Task: estimate the PBEsol result for CuAu-ordered InGaSb2 (P-4m2).
Answer: mean linear thermal expansion coefficient at 300 K 6.055 10⁻⁶/K, mean Grüneisen parameter at 300 K 0.670, heat capacity at constant pressure at 300 K 96.40 J/(mol K) and entropy at 298.15 K 166.84 J/(mol K)

Task: estimate the PET-OMAD-S (machine-learned potential) result for Mg2Si (Fm-3m).
Answer: mean linear thermal expansion coefficient at 300 K 13.39 10⁻⁶/K, mean Grüneisen parameter at 300 K 1.180, heat capacity at constant pressure at 300 K 68.55 J/(mol K) and entropy at 298.15 K 77.19 J/(mol K)
As measured, Mg2Si (Fm-3m) has a linear thermal expansion coefficient of 14.8 10⁻⁶/K (CaF2 type), a Grüneisen parameter of 1.32 (high-temperature value, thermal expansion), a heat capacity of 67.84 J/(mol K) (C1, 298 K) and a standard entropy of 75.77 J/(mol K) (C1, 298 K).